Simulation summary

Formula; Symmetry; System; Functional; Tensile surface stress averaged over directions [N/m]
β-K2SO4-type Cl4CoRb2 (0 0 1) surface; -; outermost layer Rb, subsurface 2 Cl; r2SCAN+U+rVV10; 0.0
orthorhombic AgSeY2 (0 1 0) surface; Cmcm, no. 63; outermost layer Se, subsurface Y; r²SCAN; 1.5
tetragonal P4S12U (1 0 1) surface; I41/a, no. 88; outermost layer 2 S, subsurface S and P; r2SCAN+rVV10; 0.3